Calculated properties

At the r²SCAN level, MgNi<sub>4</sub>Zn<sub>8</sub> [I4/mmm] shows a ΔE<sub>hull</sub> of 16 meV atom⁻¹, an E<sub>coh</sub> of 2.68 eV/atom, a density of states at the Fermi energy of 0.38 per eV per atom, a band-structure Sommerfeld coefficient γ<sub>band</sub> of 11.6 mJ/(mol K²) and a volumetric mass density of 7.47 g/cc.

At the r²SCAN level, Zr2IrZn [P21/m] shows a ΔE<sub>hull</sub> of 0.0 meV atom⁻¹, an E<sub>coh</sub> of 5.69 eV/atom, a density of states at the Fermi energy of 0.44 per eV per atom, a band-structure Sommerfeld coefficient γ<sub>band</sub> of 4.12 mJ/(mol K²), a volumetric mass density of 9.75 g/cc and a SOC-corrected formation energy of -0.695 eV/atom.

At the r²SCAN level, LaYAg<sub>3</sub> [Cmcm] shows a ΔE<sub>hull</sub> of 27 meV atom⁻¹, an E<sub>coh</sub> of 3.61 eV/atom, a density of states at the Fermi energy of 0.90 per eV per atom, a band-structure Sommerfeld coefficient γ<sub>band</sub> of 10.60 mJ/(mol K²) and a volumetric mass density of 7.39 g/cc.

At the r²SCAN level, the AuSn<sub>4</sub>-based alloy with site fractions of 1/4 Pt on the Au sublattice and 6/16 Bi on the Sn sublattice (remark: it fails the test of stability) shows a relative volume of formation of -2.78 %, a heat of formation of -0.0806 eV/atom and an energy above competing phases of 0.0767 eV/atom.

According to r²SCAN+U, Ti2VO4 [Fdd2] has a S<sub>vib</sub>(50 K) of 2.8 J/(mol K), a S<sub>vib</sub>(100 K) of 18.9 J/(mol K), a S<sub>vib</sub>(200 K) of 68.6 J/(mol K), a S<sub>vib</sub>(298 K) of 115.5 J/(mol K), a S<sub>vib</sub>(600 K) of 221.2 J/(mol K) and a S<sub>vib</sub>(1000 K) of 305.9 J/(mol K).

According to r²SCAN+rVV10, CaLa<sub>2</sub>Se<sub>4</sub> [I-42d] has a S<sub>vib</sub>(50 K) of 33.6 J/(mol K), a S<sub>vib</sub>(100 K) of 104.3 J/(mol K), a S<sub>vib</sub>(200 K) of 207.9 J/(mol K), a S<sub>vib</sub>(298 K) of 273.7 J/(mol K), a S<sub>vib</sub>(600 K) of 394.1 J/(mol K) and a S<sub>vib</sub>(1000 K) of 482.3 J/(mol K).

According to r²SCAN, quasi-harmonic to first order, at constant pressure, with the electrons' part, if any, MgP<sub>2</sub>N<sub>4</sub> [R-3] has a C<sub>P</sub> (r²SCAN, T = 300 K) of 98.7 J/(mol K).

At the PBEsol+DMFT level, Pd<sub>4</sub>S [P-42<sub>1</sub>c] (+3.6% [100] uniaxial strain) shows an electronic specific heat coefficient of 6.310 mJ/(mol K²).

At the r²SCAN level, Y<sub>4</sub>Ru<sub>3</sub>Pt [Pmmm] shows a ΔE<sub>hull</sub> of 15 meV atom⁻¹, an E<sub>coh</sub> of 5.70 eV/atom, a density of states at the Fermi energy of 0.47 per eV per atom, a band-structure Sommerfeld coefficient γ<sub>band</sub> of 8.80 mJ/(mol K²), a volumetric mass density of 8.92 g/cc and a SOC-corrected formation energy of -0.563 eV/atom.

At the r²SCAN level, ziesite (Cu<sub>2</sub>V<sub>2</sub>O<sub>7</sub>) shows a C<sub>V</sub> at 50 K of 40 J/(mol K), a C<sub>V</sub> at 100 K of 94 J/(mol K), a C<sub>V</sub> at 200 K of 164 J/(mol K), a C<sub>V</sub> at 298 K of 202 J/(mol K), a C<sub>V</sub> at 600 K of 250 J/(mol K) and a C<sub>V</sub> at 1000 K of 264 J/(mol K).

At the PBEsol+DMFT level, Hf<sub>7</sub>Mo [P4/mmm] shows an electronic specific heat coefficient of 32.120 mJ/(mol K²).

According to r²SCAN, Mn<sub>2</sub>Ge [Pnma] has a ΔE<sub>hull</sub> of 13 meV atom⁻¹, an E<sub>coh</sub> of 3.61 eV/atom, a density of states at the Fermi energy of 0.61 per eV per atom, a band-structure Sommerfeld coefficient γ<sub>band</sub> of 4.32 mJ/(mol K²) and a volumetric mass density of 6.74 g/cc.

According to r²SCAN, La<sub>2</sub>MgPd<sub>3</sub>As<sub>4</sub> [P-4m2] has a ΔE<sub>hull</sub> of 61 meV atom⁻¹, an E<sub>coh</sub> of 4.34 eV/atom, a density of states at the Fermi energy of 0.38 per eV per atom, a band-structure Sommerfeld coefficient γ<sub>band</sub> of 8.9 mJ/(mol K²) and a volumetric mass density of 7.52 g/cc.

According to r²SCAN, TaNb<sub>14</sub>Sb [P4/mmm] has a ΔE<sub>hull</sub> of 48 meV atom⁻¹, an E<sub>coh</sub> of 6.34 eV/atom, a density of states at the Fermi energy of 1.10 per eV per atom, a band-structure Sommerfeld coefficient γ<sub>band</sub> of 41.4 mJ/(mol K²), a volumetric mass density of 9.11 g/cc and a SOC-corrected formation energy of -0.053 eV/atom.

According to r²SCAN, Mg<sub>7</sub>Ga<sub>4</sub> [P-6m2] has a ΔE<sub>hull</sub> of 12 meV atom⁻¹, an E<sub>coh</sub> of 2.27 eV/atom, a density of states at the Fermi energy of 0.28 per eV per atom, a band-structure Sommerfeld coefficient γ<sub>band</sub> of 7.2 mJ/(mol K²) and a volumetric mass density of 3.39 g/cc.

At the PBEsol+DMFT level, Hf<sub>4</sub>NbC<sub>4</sub> [I4/m] shows an electronic specific heat coefficient of 11.448 mJ/(mol K²).

At the PBEsol+DMFT level, Y<sub>3</sub>TaCo<sub>8</sub> [R3m] shows an electronic specific heat coefficient of 54.98 mJ/(mol K²).

At the PET-OMat, harmonic, at constant volume, on a structure that the potential relaxed and DFT didn't level, HoTi3Sn [Pmma] shows a lattice specific heat C<sub>v</sub> at 298 K (harmonic phonons, ML potential) of 118.5 J/(mol K).

According to r²SCAN, Zr<sub>4</sub>AlAs [P4/mcc] has a ΔE<sub>hull</sub> of 50 meV atom⁻¹, an E<sub>coh</sub> of 5.58 eV/atom, a density of states at the Fermi energy of 0.53 per eV per atom, a band-structure Sommerfeld coefficient γ<sub>band</sub> of 7.50 mJ/(mol K²) and a volumetric mass density of 6.36 g/cc.

According to r²SCAN, Be2GeSiAs4 [I-4] has a C<sub>V</sub> at 50 K of 34.4 J/(mol K), a C<sub>V</sub> at 100 K of 82.4 J/(mol K), a C<sub>V</sub> at 200 K of 140.0 J/(mol K), a C<sub>V</sub> at 298 K of 166.4 J/(mol K), a C<sub>V</sub> at 600 K of 189.6 J/(mol K) and a C<sub>V</sub> at 1000 K of 196.0 J/(mol K).

According to r²SCAN, YGaO<sub>3</sub> [R3c] has a direction-averaged CLTE at 300 K of 3.984 10⁻⁶/K, a thermodynamic Grüneisen parameter γ<sub>th</sub> at 300 K of 0.579, a molar heat capacity at constant pressure and 300 K of 97.55 J/(mol K) and an entropy at 298.15 K of 96.10 J/(mol K).

At the PBEsol+DMFT level, PdPt<sub>2</sub>Si<sub>4</sub> [R-3m] (-2.4% (0001) biaxial strain) shows an electronic specific heat coefficient of 5.754 mJ/(mol K²).

At the r²SCAN level, chalcopyrite TlCuSe<sub>2</sub> shows a ΔE<sub>hull</sub> of 0.0 meV atom⁻¹, an E<sub>coh</sub> of 3.06 eV/atom, a density of states at the Fermi energy of 0.03 per eV per atom, a band-structure Sommerfeld coefficient γ<sub>band</sub> of 0.24 mJ/(mol K²), a volumetric mass density of 6.88 g/cc and a SOC-corrected formation energy of -0.296 eV/atom. As measured, it has a density of 7.11 g/cm³ (chalcopyrite, L.T.) and a formation enthalpy of -97.91 kJ/mol, or -0.2537 eV/atom (298 K, EMF).

At the r²SCAN level, Mg<sub>3</sub>TaPd<sub>12</sub> [P4/mmm] shows a ΔE<sub>hull</sub> of 19 meV atom⁻¹, an E<sub>coh</sub> of 4.39 eV/atom, a density of states at the Fermi energy of 0.82 per eV per atom, a band-structure Sommerfeld coefficient γ<sub>band</sub> of 31.0 mJ/(mol K²), a volumetric mass density of 10.45 g/cc and a SOC-corrected formation energy of -0.493 eV/atom.

At the r²SCAN level, Y<sub>3</sub>AgIn [Cmcm] shows a ΔE<sub>hull</sub> of 42 meV atom⁻¹, an E<sub>coh</sub> of 3.91 eV/atom, a density of states at the Fermi energy of 0.58 per eV per atom, a band-structure Sommerfeld coefficient γ<sub>band</sub> of 6.90 mJ/(mol K²) and a volumetric mass density of 6.00 g/cc.

At the PBEsol+DMFT level, Au<sub>2</sub>NiIn [I4/mmm] (lattice fixed to that of Au<sub>2</sub>AgIn) shows an electronic specific heat coefficient of 9.312 mJ/(mol K²).

According to r²SCAN, Sc<sub>4</sub>Ru<sub>2</sub>RhGa [R-3m] has a ΔE<sub>hull</sub> of 27 meV atom⁻¹, an E<sub>coh</sub> of 5.38 eV/atom, a density of states at the Fermi energy of 0.61 per eV per atom, a band-structure Sommerfeld coefficient γ<sub>band</sub> of 11.44 mJ/(mol K²) and a volumetric mass density of 6.83 g/cc.

At the r²SCAN level, EuBi2S4 [Pnma] shows a C<sub>V</sub> at 50 K of 70.7 J/(mol K), a C<sub>V</sub> at 100 K of 122.5 J/(mol K), a C<sub>V</sub> at 200 K of 157.5 J/(mol K), a C<sub>V</sub> at 298 K of 166.6 J/(mol K), a C<sub>V</sub> at 600 K of 172.2 J/(mol K) and a C<sub>V</sub> at 1000 K of 173.6 J/(mol K).

At the r²SCAN, harmonic level, CaPd<sub>4</sub>Ge<sub>2</sub> [P4<sub>2</sub>/mnm] (element: Pd) shows a ratio of the frequencies just above and just below the lowest phonon gap in r2SCAN (1 for a gapless spectrum) of 1, a ZPVE (r²SCAN) of 27.0 meV atom⁻¹, a phonon entropy at 298 K calculated with r2SCAN of 255.5 J/(mol K), a mean vibration frequency of palladium atoms with the r²SCAN meta-GGA of 127 cm^-1, a ⟨F⟩_Pd (r²SCAN) of 116 N/m and an RMS displacement of Pd along one axis at 0 K (r2SCAN) of 0.0384 Å.

At the r²SCAN+rVV10 level, SnTaSe<sub>4</sub> [C2/m] shows a ΔE<sub>hull</sub> of 43 meV atom⁻¹, an E<sub>coh</sub> of 4.42 eV/atom, a density of states at the Fermi energy of 0.43 per eV per atom, a band-structure Sommerfeld coefficient γ<sub>band</sub> of 6.06 mJ/(mol K²), a volumetric mass density of 6.80 g/cc and a SOC-corrected formation energy of -0.645 eV/atom.

At the r²SCAN+rVV10 level, Janus SnSeS [P3m1] shows a S<sub>vib</sub>(50 K) of 12.3 J/(mol K), a S<sub>vib</sub>(100 K) of 35.1 J/(mol K), a S<sub>vib</sub>(200 K) of 74.1 J/(mol K), a S<sub>vib</sub>(298 K) of 101.1 J/(mol K), a S<sub>vib</sub>(600 K) of 151.5 J/(mol K) and a S<sub>vib</sub>(1000 K) of 189.3 J/(mol K).

According to PET-OMAD-S (machine-learned potential), 1T-NiTe2 [P-3m1] has a direction-averaged CLTE at 300 K of 16.57 10⁻⁶/K, a thermodynamic Grüneisen parameter γ<sub>th</sub> at 300 K of 1.810, a molar heat capacity at constant pressure and 300 K of 73.77 J/(mol K) and an entropy at 298.15 K of 118.05 J/(mol K). In experiments on it, the heat capacity is 75.9 J/(mol K) (298.15 K) and the standard entropy is 28.76 cal/(mol K) (298 K).